DFT results

Crystal, Space group, Method, Result
Rb2VSe3, C2/m, r2SCAN+rVV10, m*_DOS (electrons) 3.1 m0; effective conduction band density of states (300 K) 1.4e+20 per cm³; gap to the next-higher conduction band in the same spin channel 0.04 eV; hole eff. mass 5.5 m0; density-of-states mass m_d* for holes 8.4 m0; N_V (300 K) 6.1e+20 per cm³
TlAg2AsCl6, R3, r2SCAN+rVV10, m*_DOS (electrons) 1.4 m0; effective conduction band density of states (300 K) 4e+19 per cm³; splitting between the lowest and second-lowest conduction bands 0.16 eV; hole eff. mass 2.0 m0; density-of-states mass m_d* for holes 5.6 m0; N_V (300 K) 3.3e+20 per cm³
ZnAu2I4, I-42m, r2SCAN+rVV10, m*_DOS (electrons) 0.19 m0; effective conduction band density of states (300 K) 2.2e+18 per cm³; splitting between the lowest and second-lowest conduction bands 1.52 eV; hole eff. mass 0.79 m0; density-of-states mass m_d* for holes 1.3 m0; N_V (300 K) 3.8e+19 per cm³
Tl₃Cd₂VF₉, P-3m1, r2SCAN+U, m*_DOS (electrons) 0.81 m0; effective conduction band density of states (300 K) 1.8e+19 per cm³; gap to the next-higher conduction band in the same spin channel 0.91 eV; energy distance to the bottom of the conduction band of opposite spin 0.05 eV; density-of-states mass m_d* for holes 35 m0; N_V (300 K) 5.2e+21 per cm³
Rb3Sr(PO4)2, C2/m, r2SCAN meta-GGA, m*_DOS (electrons) 2.1 m0; effective conduction band density of states (300 K) 7.5e+19 per cm³; hole eff. mass 7.4 m0; density-of-states mass m_d* for holes 9.8 m0; N_V (300 K) 7.6e+20 per cm³; energy separation to the next valence band of the same spin 0.02 eV
LiLuTeS, P3m1, r2SCAN+rVV10, m*_DOS (electrons) 4.6 m0; effective conduction band density of states (300 K) 2.5e+20 per cm³; splitting between the lowest and second-lowest conduction bands 1.45 eV; hole eff. mass 0.51 m0; density-of-states mass m_d* for holes 1.3 m0; N_V (300 K) 3.5e+19 per cm³
BaSr3O4, Pm-3m, r2SCAN meta-GGA, m*_DOS (electrons) 1.2 m0; effective conduction band density of states (300 K) 3.3e+19 per cm³; splitting between the lowest and second-lowest conduction bands 0.00 eV; hole eff. mass 0.94 m0; density-of-states mass m_d* for holes 5.8 m0; N_V (300 K) 3.5e+20 per cm³
LaNdN₂, R-3m, r2SCAN meta-GGA, m*_DOS (electrons) 0.54 m0; effective conduction band density of states (300 K) 9.9e+18 per cm³; splitting between the lowest and second-lowest conduction bands 3.73 eV; hole eff. mass 0.37 m0; density-of-states mass m_d* for holes 1.6 m0; N_V (300 K) 5e+19 per cm³
Tl₂HgPuSe₄, P2/m, r2SCAN+rVV10, m*_DOS (electrons) 13 m0; effective conduction band density of states (300 K) 1.1e+21 per cm³; gap to the next-higher conduction band in the same spin channel 0.00 eV; hole eff. mass 0.54 m0; density-of-states mass m_d* for holes 1.4 m0; N_V (300 K) 4.1e+19 per cm³
Rb₃K₄LiCl₈, C2/m, r2SCAN+rVV10, m*_DOS (electrons) 0.46 m0; effective conduction band density of states (300 K) 7.9e+18 per cm³; splitting between the lowest and second-lowest conduction bands 1.09 eV; hole eff. mass 4.2 m0; density-of-states mass m_d* for holes 6.2 m0; N_V (300 K) 3.9e+20 per cm³
C30H48O2, P-1, r2SCAN+rVV10, m*_DOS (electrons) 7.0 m0; effective conduction band density of states (300 K) 4.7e+20 per cm³; splitting between the lowest and second-lowest conduction bands 0.33 eV; hole eff. mass 6.4 m0; density-of-states mass m_d* for holes 6.8 m0; N_V (300 K) 4.4e+20 per cm³
AgBO₂ (silver metaborate), I-42d, r2SCAN meta-GGA, m*_DOS (electrons) 0.49 m0; effective conduction band density of states (300 K) 8.5e+18 per cm³; hole eff. mass 3.3 m0; density-of-states mass m_d* for holes 9.8 m0; N_V (300 K) 7.7e+20 per cm³; energy offset between the first and second valence bands 0.00 eV
LiAuO₂, I4₁22, r2SCAN meta-GGA, m*_DOS (electrons) 3.9 m0; effective conduction band density of states (300 K) 1.9e+20 per cm³; splitting between the lowest and second-lowest conduction bands 1.30 eV; hole eff. mass 5.7 m0; density-of-states mass m_d* for holes 17 m0; N_V (300 K) 1.8e+21 per cm³
C₁₄H₉F₃N₄O, P-1, r2SCAN+rVV10, m*_DOS (electrons) 8.2 m0; effective conduction band density of states (300 K) 5.8e+20 per cm³; splitting between the lowest and second-lowest conduction bands 0.00 eV; hole eff. mass 2.1 m0; density-of-states mass m_d* for holes 4.5 m0; N_V (300 K) 2.4e+20 per cm³
CuScSnSe3, Pnma, r2SCAN meta-GGA, m*_DOS (electrons) 1.9 m0; effective conduction band density of states (300 K) 6.6e+19 per cm³; splitting between the lowest and second-lowest conduction bands 0.00 eV; hole eff. mass 1.4 m0; density-of-states mass m_d* for holes 2.5 m0; N_V (300 K) 9.7e+19 per cm³
Y₂ScSbO₇, Imma, r2SCAN meta-GGA, m*_DOS (electrons) 0.57 m0; effective conduction band density of states (300 K) 1.1e+19 per cm³; splitting between the lowest and second-lowest conduction bands 0.75 eV; hole eff. mass 1.2 m0; density-of-states mass m_d* for holes 1.6 m0; N_V (300 K) 5e+19 per cm³